{"formula": "rhombohedral Bi2PbS4", "sg": "R-3m, rhombohedral", "xc": "r2SCAN+rVV10", "magnetic moment [μB/formula unit]": 0.00}
{"formula": "Zn3BeTe4", "sg": "P-43m", "xc": "r2SCAN+rVV10", "total magnetic moment per formula unit [μB]": 0.00}
{"formula": "triclinic C3Cl4S2", "sg": "P-1, triclinic", "xc": "r2SCAN+D4", "magnetic moment [μB per formula unit]": 0.00}
{"formula": "tetragonal AsCdCo2P", "sg": "I4mm, tetragonal", "xc": "AM05", "total magnetic moment [μB/formula unit]": 0.24}
{"formula": "tetragonal SnTe4Y5", "sg": "I4/m, tetragonal", "xc": "r2SCAN+rVV10", "net moment [μB/formula unit]": 0.00}
{"formula": "tetragonal Ir5MnRu2", "sg": "I4/mmm, tetragonal", "xc": "r2SCAN meta-GGA", "magnetic moment [μB/formula unit]": 2.5}
{"formula": "CdGe2Se2", "sg": "P-3m1", "xc": "HSE06 hybrid DFT", "net magnetic moment [μB/formula unit]": 0.00}
{"formula": "WVO4", "sg": "Cmmm", "xc": "RPBE", "total spin moment [μB/formula unit]": 2.20}